First-principles data

* Hf$_4$Co$_2$In$_4$Sn (space group P2/m): r2SCAN total magnetic moment per formula unit 0.00 μB